DFT results

r2SCAN gives Mg6RuGa2 in P-62m a bulk elastic modulus of 61 GPa. r2SCAN predicts that a (100)-oriented Ba3Pd3In surface in Cmcm, no. 63 (Ba3Pd3In-terminated, with Ba3Pd3In beneath) has a surface energy σ of 0.7 J m⁻². LDA gives Li2MgPbSe4 in I-4, no. 82 a hole conductivity effective mass (directional harmonic mean) of 0.414 m0. r2SCAN+U gives MgMnV(PO4)2F2 in P1, no. 1 a distance to the convex hull of 66 meV atom⁻¹ and a mass per unit volume of 3.37 g/cm^3. r2SCAN predicts that Se as a dilute alloying solute in Al3TiN4 in Pm-3m, no. 221 (remark: it replaces N) has an enthalpy of dissolution per solute atom at saturation of 5.86 eV and a ΔV of 16.5 Å³ per solute atom. r2SCAN+rVV10 predicts that Ni11Ge2Se4 in P4mm, no. 99 (remark: the magnetic order is undecided) has a largest atomic magnetic moment of 0.29 Bohr magnetons, a volume magnetization μ0M of 0.00 T, a modulus of the electron spin polarization P(EF) of 12 % and an E(lowest non-FM order) − E(FM) of -2 meV per magnetic atom. optB86b-vdW gives LaBeN in Cmcm, no. 63 a sliding barrier ΔE_slide of 30.14 meV/Å^2 and a barrier height for layer gliding (at the higher-barrier gap where there are two) of 30.14 meV/Å^2. PBEsol gives Ga2S2Se in Cc, no. 9 ((001) biaxial strain, ε = -3%) (remark: without LO-TO splitting) a highest-frequency Γ mode without LO–TO splitting of 393 cm^-1. r2SCAN+rVV10 gives F-43m GaSb(100) on F-43m YNiSb(100), fit 3 a work of separation (WoS) of 1.91 J m⁻², a minimum interfacial distance of 2.58 angstrom and an interface dipole Δ of 0.850 eV. r2SCAN+rVV10 gives GaS(0001) on LiC(112), lattice match 4 a work of separation (WoS) of 0.181 J m⁻², a minimum interfacial distance of 3.01 angstrom and an interface dipole Δ of -0.206 eV. PET-OMat-S (machine-learned potential) predicts that In2GaP2Sb in P3m1, no. 156 has a shear modulus (VRH average) of 23.85 GPa, a VRH-averaged elastic modulus E of 61.65 GPa, an elastic stiffness coefficient c11 of 77.80 GPa, an elastic stiffness coefficient c12 of 32.35 GPa, an elastic stiffness coefficient c13 of 31.11 GPa and an elastic stiffness coefficient c33 of 103.4 GPa. Experimentally, unstrained WC (P-6m2) has a band gap of 0 eV (a metal, no gap). HSE12s gives alpha-WC (ε_[11-20] = -1.5%, uniaxial) a computed band gap of 0.0 eV. r2SCAN gives K3Cd2RhO6 in C2/m a computed band gap of 0.0 eV. r2SCAN+rVV10 predicts that AuSb2 in P-3m1, no. 164 has a ratio of absorption cross-section to particle volume for a small sphere suspended in water at wavelengths of 400 to 700 nm of 5.2 μm²/μm³ and a ratio of absorption cross-section to particle volume for a small sphere suspended in water at wavelengths of 700 to 1350 nm of 1.5 μm²/μm³. r2SCAN+U shifted to the HSE06 gap gives Sr2Co(PO4)2 in P2_1/c, no. 14 an absorption threshold for vertical transitions at α = 1 μm⁻¹ of 5.67 eV, a computed absorption edge offset above Eg of 0.74 eV, an absorption threshold for vertical transitions at α = 10 μm⁻¹ of 7.13 eV, a direct optical absorption coefficient α at λ = 589 nm of 0.00 per μm and an ideal solar conversion efficiency of a 0.5 micron thick PV cell without phonon-assisted absorption of 0.0 %. r2SCAN predicts that Au6Zn12Ga in R-3, no. 148 has an interband contribution to ε2 at 3 eV of 13 and an interband contribution to ε2 at 5 eV of 3.3.